First-principles data

Formula	Space group	Functional	Remark	E_form [eV per atom]
IrAgCs2Cl6	#164	SCAN	doubtful: it includes the strain energy of another functional's geometry	-1.34
TaSb2N3	P4/mmm	DFT (PBEsol)	doubtful	0.58